Simulation summary

formula & space group & system & functional & remark & result \\
\hline
LaFe3(BO3)4 (lanthanum iron borate) & R32, rhombohedral & - & r²SCAN+U & - & energy above the convex hull 15 meV/atom; density ρ 4.36 g/cc \\
La2STeH2 & P-3m1, trigonal & +3% uniaxial strain along [1-100] & hybrid DFT (HSE06) & - & unit-cell parameter a 4.220 angstrom; length of lattice vector c 8.112 angstrom; density ρ 5.939 g/cc; ⟨d_NN⟩ 2.640 angstrom; d_min(S–first shell) 3.012 angstrom; longest S–neighbour distance in the first coordination sphere 3.080 angstrom \\
Cs3AsS4 (cesium tetrathioarsenate) & I-43m, cubic & - & r²SCAN+rVV10 & - & E_form -1.03 eV per atom \\
C40 NbGe2(10-10) on an orthorhombic Sc2Te3(001) substrate & - & - & r²SCAN+rVV10 with HSE06 band edges & this method failed a lab check: a barrier's change between two metals on one substrate & Schottky barrier height for electrons 0.17 eV; Schottky barrier height for holes 0.15 eV \\
EuIr2B2 & Fddd, orthorhombic & - & DFT (r2SCAN) & - & lightness in the CIE L*a*b* color space 69; CIELAB a* -1; CIELAB b* -1; CIE 1976 a,b chroma 2 \\
HfTaTc2 & Fm-3m, cubic & - & DFT (r2SCAN) & - & D(E_F) 0.78 per eV per atom \\
RbTlSe & P3m1, trigonal & - & r²SCAN+rVV10 & - & Bader partial charge averaged over Rb sites 0.76 e; Bader partial charge averaged over Tl sites 0.28 e; Bader partial charge averaged over Se sites -1.04 e \\
Ni9GaSb2 & P4/mmm, tetragonal & - & DFT (r2SCAN) & - & Sb quadrupolar coupling constant C_Q (absolute value) 23.0 MHz; highest nuclear quadrupole resonance frequency of antimony 6.91 MHz \\
HfRh4Zn2Al & P4/mmm, tetragonal & - & DFT (r2SCAN) & - & minimum Rh–Al interatomic distance 2.60 angstrom; minimum Rh–Zn interatomic distance 2.60 angstrom; minimum Hf–Rh interatomic distance 2.68 angstrom \\
C7H6BrNO & P21/c, monoclinic & - & r²SCAN+rVV10 & - & 2p orbital population per N atom (occupied states) 3.2; N 2p-band center vs. VBM (occupied states) -4.44 eV; 4p orbital population per Br atom (occupied states) 5.0; Br 4p-band center vs. VBM (occupied states) -2.47 eV \\
La2Ni2Cu3 & C2/m, monoclinic & - & DFT (r2SCAN) & - & average Bader volume per La atom 22.0 Å3; average Bader volume per Ni atom 15.5 Å3; average Bader volume per Cu atom 16.2 Å3 \\
FeV2O6 & C2/c, monoclinic & - & r²SCAN+U & the magnetic order is undecided & max. atomic moment 3.46 Bohr magnetons; μ_0M 0.37 T; E(lowest non-FM order) − E(FM) 0.0 meV per magnetic atom \\
LiSr3RuO6 (10-11) & R-3c, rhombohedral & outermost layer a half-occupied layer of LiSr, subsurface O, from the bulk band edges & hybrid DFT (HSE06) & - & E_vac − E_CBM 2.36 eV \\
InMo3Se3 & P63/m & - & HSE06 with spin–orbit coupling & - & equilibrium electron-hole pair density of the undoped crystal at room temperature 4.4e+19 cm⁻³; equilibrium electron-hole pair density of the undoped crystal at 600 K 6.4e+19 cm⁻³; equilibrium electron-hole pair density of the undoped crystal at 900 K 8.8e+19 cm⁻³ \\
CsTbCdSe3 & Cmcm & - & r²SCAN+rVV10 & - & Cd rms displacement from equilibrium along a, ⟨u_a²⟩^(1/2), at 298 K 0.112 angstrom; RMS atomic displacement (Cd, b axis, 298 K) 0.143 angstrom; 298 K rms displacement ⟨u_c²⟩^(1/2) of cadmium atoms 0.103 angstrom; Se rms displacement from equilibrium along a, ⟨u_a²⟩^(1/2), at 298 K 0.105 angstrom; RMS atomic displacement (Se, b axis, 298 K) 0.116 angstrom; 298 K rms displacement ⟨u_c²⟩^(1/2) of selenium atoms 0.105 angstrom \\
chalcopyrite copper aluminum disulfide & - & - & DFT (r2SCAN) & signs depend on the cell's orientation & piezoelectric polarisation per unit strain, e14 0.14 C m⁻²; piezoelectric polarisation per unit strain, e36 0.11 C m⁻² \\